Calculated properties

Crystal	Space group	Case	expt.	Method	Remark	Result
layered perovskite Sr2RuO4	I4/mmm	-	-	r2SCAN meta-GGA	-	% change in a per 1% change in cell volume 0.31; Δc/c (%) per 1% ΔV/V 0.39
Rb₂TeCl₄	No. 139	-	-	r2SCAN+rVV10	-	formation enthalpy -1.61 eV per atom
Al₂BiSb	No. 122	-	-	r2SCAN meta-GGA	-	modulus of elasticity in shear 29 GPa; modulus of elasticity in tension 74 GPa
CuMnGaS₃	No. 1	parallel spin alignment	-	mBEEF	-	calculated electronic band gap 0.87 eV
C₆H₆N₂O₄S	No. 9	+0.75% shear, axes [001] and [010]	-	r2SCAN+D3(BJ)	-	ΔE vs. the undeformed cell 0.010 meV/atom; shear stress component 0.030 GPa
Ba₂UO₂(PO₄)₂	No. 2	p-type carriers	-	HSE06+SOC	The holes are so heavy that they may hop rather than move in bands, which the calculation assumes	Seebeck coefficient S at T = 900 K and doping concentration 1e+18 cm⁻³ 787 μV K⁻¹; Seebeck coefficient S at T = 900 K and doping concentration 1e+19 cm⁻³ 589 μV K⁻¹; Seebeck coefficient S at T = 900 K and doping concentration 1e+20 cm⁻³ 391 μV K⁻¹; Seebeck coefficient S at T = 900 K and doping concentration 1e+21 cm⁻³ 197 μV K⁻¹
HgBeSe2	I-42d	-	-	HSE06+SOC	-	Seebeck coefficient along a at zero doping and T = 900 K -656 μV K⁻¹; undoped c-axis Seebeck coefficient at 900 K -548 μV K⁻¹
La₃HfSe₆	No. 58	-	-	r2SCAN+rVV10	-	density of states at the Fermi energy 0.22 per eV per atom
SI₂O₆	No. 15	O interstitial (Oᵢ)	-	HSE06 hybrid DFT	-	(+1/0) charge transition level above the VBM 0.42 eV; (+1/0) charge transition level below the CBM 2.66 eV; (0/−2) charge transition level above the VBM 2.51 eV; (0/−2) charge transition level below the CBM 0.57 eV
Nd6Si4S17	P-1	-	density = 4.104 g/cm³ (triclinic, calculated from X-ray cell)	r2SCAN meta-GGA	4f levels left out	convex hull distance ΔE_hull 9 meV/atom; ρ 4.00 g/cc
PICl6	P-421m	at 2 GPa	-	TASK	-	optical reflectivity at a wavelength of 589 nm 9.928 %; refractive index at 589 nm 1.920; extinction coefficient at 589 nm 0.000; refractive index at 193 nm 1.287; extinction coefficient at 193 nm 0.419
KAgCo₂Cl₆	No. 15	-	-	r2SCAN+U+rVV10 shifted to the HSE06 gap	-	n at 589 nm along the indicatrix axis 6° from the crystallographic c axis 1.77; refractive index nb at 589 nm 1.79; n(589 nm) nearly ⊥ bc 1.83
BaNdSn2S6	Pmc21	-	density = 5.036 g/cm³ (orthorhombic, single crystal, calculated from X-ray cell)	r2SCAN meta-GGA	4f levels left out	convex hull distance ΔE_hull 0.0 meV/atom; ρ 4.83 g/cc; energy of formation including the spin-orbit interaction -1.392 eV per atom
Sn₅Te₇	No. 12	-	-	HSE06 hybrid DFT	-	calculated band gap including spin-orbit coupling 0.00 eV
Na₂PbNiO₄	No. 24	-	-	r2SCAN+U	the magnetic order is undecided	max. atomic moment 1.71 μ_B; μ0M 0.15 T; FM stabilisation energy against the most favourable competing order -1 meV per magnetic atom
amorphous SnO2	-	Sn vacancy, mean over sites	-	HSE06 hybrid DFT	this method failed its lab check; a learned potential made the glass	U_eff (q = -3) -0.65 eV
SrMg₂As₂(0001) with a hexagonal ZnS(0001)A [4H polytype] overlayer	-	-	-	r2SCAN+rVV10	-	interface dipole potential step ΔV 1.34 eV
Ca₂YMg₉	No. 166	-	-	r2SCAN meta-GGA	-	single-crystal elastic constant C11 65.3 GPa; single-crystal elastic constant C12 24.8 GPa; single-crystal elastic constant C13 19.2 GPa; single-crystal elastic constant C33 71.6 GPa; single-crystal elastic constant C44 24.4 GPa; single-crystal elastic constant C14 4.2 GPa
Ti₄C₂SbTe	No. 187	-	-	r2SCAN meta-GGA	-	real part ε1 of the complex permittivity for 633 nm light -2.3; imaginary part of the dielectric constant at a wavelength of 633 nm 16
C₃₆H₂₆Br₂N₂O₈	No. 2	-	-	r2SCAN+rVV10	-	absolute value of the nuclear quadrupole coupling constant of bromine 542 MHz; highest NQR transition frequency for Br 272 MHz
tetragonal CaTiO₃	No. 140	-	-	r2SCAN meta-GGA	-	ab-plane hole mass 3.2 m_e; hole effective mass along the c axis 1.3 m_e
Ni₂InAlO₅	No. 4	-	-	HSE06 hybrid DFT	-	cell volume per atom 10.6 Å3/atom
B₃₆W₆₄ metallic glass	-	-	-	r2SCAN meta-GGA	a learned potential made the glass	specific heat capacity in the harmonic approximation at 100 K 0.0970 J/g·K; specific heat capacity in the harmonic approximation at 150 K 0.124 J/g·K; specific heat capacity in the harmonic approximation at 200 K 0.143 J/g·K; specific heat capacity in the harmonic approximation at 250 K 0.157 J/g·K; specific heat capacity in the harmonic approximation at 300 K 0.167 J/g·K; specific heat capacity in the harmonic approximation at 400 K 0.181 J/g·K
Hf₃CoNi₂	No. 123	-	-	r2SCAN meta-GGA	-	closest Hf–Ni contact distance 2.73 Å; closest Hf–Co contact distance 2.74 Å
C₁₂H₁₄N₂O₂	No. 2	-	-	HSE06 hybrid DFT	-	calculated electronic band gap 2.88 eV
Mg₃Ta₆O₁₁	No. 164	n-type conduction	-	HSE06+SOC	-	highest power factor normalised by the relaxation time at 300 K 15 ×10¹⁰ W/(m K² s); highest power factor normalised by the relaxation time at 600 K 25 ×10¹⁰ W/(m K² s); highest power factor normalised by the relaxation time at 900 K 31 ×10¹⁰ W/(m K² s)
Pd₃Cr/a-SiO₂	-	-	-	r2SCAN with HSE06 band edges	a learned potential made the glass; doubtful	p-type SBH 4.654 eV
Ba₂TiO₄	No. 14	-	-	r2SCAN meta-GGA	-	average electron effective mass 1.20 m_e
HfCoSi	Pnma	-	-	r2SCAN meta-GGA	-	ρ 10.25 g/cc; formation energy with respect to competing phases -50 meV/atom; E_coh per atom 6.06 eV per atom; electronic density of states at the Fermi level N(EF) 0.40 per eV per atom
Sc₃Se	No. 82	-	-	r2SCAN meta-GGA	-	mean Bader atomic volume of scandium 18.5 Å3; mean Bader atomic volume of selenium 29.0 Å3
SnGe2Si	I-42d	-	-	DD-RSH-CAM with spin-orbit coupling	-	calculated electronic band gap 0.75 eV
FeAlSi	No. 107	neutral vacant Si site (Va_Si), vs. pure elements, 27 atoms/cell	-	GGA-PBEsol	-	E_form 0.04 eV